Formula, Space group, Functional, Electron m* at 11° relative to [11−1] [mₑ], Electron m* at 24° relative to [111] [mₑ]
CuC3N2H4Cl3, "P-1, #2", r²SCAN+rVV10, 5.4, 14